According to DFT-r2SCAN, La₃Mg₂In (No. 164) has a logarithmic mean energy of the phonons that couple in r2SCAN of 7.9 meV, a London penetration depth without defects in r2SCAN of 91 nm, a coherence length without defects in r2SCAN of 121 nm, a spread of the superconducting gap over the Fermi surface in r2SCAN of 28 % and a product of λ and the phonons' mean square energy in r2SCAN of 93 meV².

At the DFT-r2SCAN level, CaTi2N3 (Immm) shows a logarithmic mean energy of the phonons that couple in r2SCAN of 37.9 meV, a London penetration depth without defects in r2SCAN of 80 nm, a coherence length without defects in r2SCAN of 784 nm, a spread of the superconducting gap over the Fermi surface in r2SCAN of 202 % and a product of λ and the phonons' mean square energy in r2SCAN of 848 meV².

At the DFT-r2SCAN level, Y₂TcH₆ (No. 225) shows a logarithmic mean energy of the phonons that couple in r2SCAN of 15.8 meV, a London penetration depth without defects in r2SCAN of 107 nm, a coherence length without defects in r2SCAN of 4 nm, a spread of the superconducting gap over the Fermi surface in r2SCAN of 27 %, a product of λ and the phonons' mean square energy in r2SCAN of 1910 meV² and a depairing current density without defects of 199 MA/cm².

At the DFT-r2SCAN level, LiAl3 (P63/mmc) shows a logarithmic mean energy of the phonons that couple in r2SCAN of 25.3 meV, a London penetration depth without defects in r2SCAN of 30 nm, a coherence length without defects in r2SCAN of 792 nm, a spread of the superconducting gap over the Fermi surface in r2SCAN of 25 % and a product of λ and the phonons' mean square energy in r2SCAN of 390 meV².

At the DFT-r2SCAN level, HfNbSi (No. 62) shows a logarithmic mean energy of the phonons that couple in r2SCAN of 20.5 meV and a product of λ and the phonons' mean square energy in r2SCAN of 213 meV².

According to DFT-r2SCAN, CaGaSi (No. 187) has a logarithmic mean energy of the phonons that couple in r2SCAN of 10.0 meV, a London penetration depth without defects in r2SCAN of 71 nm, a coherence length without defects in r2SCAN of 47 nm, a spread of the superconducting gap over the Fermi surface in r2SCAN of 76 % and a product of λ and the phonons' mean square energy in r2SCAN of 232 meV².

According to DFT-r2SCAN, PtPb₄ (No. 125) has a logarithmic mean energy of the phonons that couple in r2SCAN of 6.0 meV, a London penetration depth without defects in r2SCAN of 57 nm, a coherence length without defects in r2SCAN of 131 nm, a spread of the superconducting gap over the Fermi surface in r2SCAN of 33 % and a product of λ and the phonons' mean square energy of 47 meV².

According to DFT-r2SCAN, Li₅Tl₂ (No. 166) has a logarithmic mean energy of the phonons that couple in r2SCAN of 9.8 meV, a London penetration depth without defects in r2SCAN of 43 nm, a coherence length without defects in r2SCAN of 568 nm, a spread of the superconducting gap over the Fermi surface in r2SCAN of 30 %, a product of λ and the phonons' mean square energy in r2SCAN of 241 meV² and a thermodynamic critical field at 0 K of 11 mT.

At the DFT-r2SCAN level, IrTe₂ (No. 164) shows a logarithmic mean energy of the phonons that couple in r2SCAN of 9.2 meV, a London penetration depth without defects in r2SCAN of 58 nm, a coherence length without defects in r2SCAN of 77 nm, a spread of the superconducting gap over the Fermi surface in r2SCAN of 31 % and a product of λ and the phonons' mean square energy in r2SCAN of 137 meV².

According to DFT-r2SCAN, half-Heusler ZrRuSb has a logarithmic mean energy of the phonons that couple in r2SCAN of 14.9 meV, a London penetration depth without defects in r2SCAN of 66 nm, a coherence length without defects in r2SCAN of 31 nm, a spread of the superconducting gap over the Fermi surface in r2SCAN of 21 % and a product of λ and the phonons' mean square energy in r2SCAN of 241 meV².

At the DFT-r2SCAN level, Nb₂AuC (No. 194) shows a logarithmic mean energy of the phonons that couple in r2SCAN of 17.5 meV, a London penetration depth without defects in r2SCAN of 46 nm, a coherence length without defects in r2SCAN of 427 nm, a spread of the superconducting gap over the Fermi surface in r2SCAN of 25 % and a product of λ and the phonons' mean square energy in r2SCAN of 446 meV².

According to DFT-r2SCAN, Y₂C₂HBr (No. 8) has a logarithmic mean energy of the phonons that couple in r2SCAN of 25.9 meV, a London penetration depth without defects in r2SCAN of 69 nm, a coherence length without defects in r2SCAN of 40 nm, a spread of the superconducting gap over the Fermi surface in r2SCAN of 38 % and a product of λ and the phonons' mean square energy in r2SCAN of 1792 meV².